Cu2ZrTe3 (C2/m), at 6 GPa
functional: r2SCAN meta-GGA
lattice constant a: 19.78 Å
lattice constant b: 3.959 Å
lattice constant c: 7.078 Å
density: 7.266 g/cm³
mean distance to the nearest neighbour: 2.589 Å
shortest distance from Zr to its first shell of neighbours: 2.751 Å

La2CdZnAs2O2 (P-4m2), substitutional Se impurity at the O site (SeO) (site 1 of 2), 1 in 16
functional: r2SCAN meta-GGA
lattice constant a: 4.199 Å
lattice constant c: 9.264 Å
mean distance from the doped site to its 4 nearest neighbours: 2.751 Å
change in volume per atom: 2.193 %

CsKMgPb (Ama2)
functional: r2SCAN meta-GGA
lattice constant a: 6.790 Å
lattice constant b: 9.053 Å
lattice constant c: 11.70 Å
density: 3.728 g/cm³
mean distance to the nearest neighbour: 3.390 Å

TiPt2Ga (Pmmn)
functional: r2SCAN meta-GGA
lattice constant a: 4.620 Å
lattice constant b: 5.514 Å
lattice constant c: 4.715 Å